Task: estimate the PET-OMat-S (machine-learned potential) result for In3BN4 (Pm).
Answer: cell volume (Z = 1) 106.2 Å³

Q: What does DFT (PBEsol) give for FeV3Ti2 (R-3m)?
A: The cell volume (hexagonal axes) is 246.6 Å³, the number of atoms in the cell is 18 and the volume per atom is 13.70 Å³.

Task: estimate the DFT (r2SCAN) result for Al3Os9Y4La2 (R-3m).
Answer: cell volume (hexagonal axes) 999.5 Å³ and number of atoms in the cell 54

Q: What does AM05 give for Ga2AlInO6 (R3)?
A: The cell volume (hexagonal axes, 30 atoms) is 304.9 Å³ and the volume per atom is 10.16 Å³.

Q: What does BEEF-vdW give for sodium metaborate (R-3c)?
A: The cell volume (hexagonal axes) is 823.7 Å³, the number of atoms in the cell is 72 and the volume per atom is 11.44 Å³.

Task: estimate the DFT (r2SCAN) result for lutetium carbodiimide (R32).
Answer: cell volume (hexagonal axes) 500.3 Å³, number of atoms in the cell 33 and volume per atom 15.16 Å³

Task: estimate the hybrid DFT (HSE06) result for ZnHgCs4P2 (R-3m).
Answer: cell volume (hexagonal axes) 950.2 Å³ and number of formula units Z 3

Q: What does DFT (r2SCAN) give for Co2MgGe (Fm-3m)?
A: The cell volume is 194.9 Å³, the number of atoms in the cell is 16 and the volume per atom is 12.18 Å³.